| compound | symmetry | system | functional | mean density of states in a window of roughly ±0.2 eV centred on EF [states/eV per atom] |
|---|---|---|---|---|
| Au2AgZn(110) | P4/mmm, No. 123 | 4.2 Å film | HSE06 | 0.197 |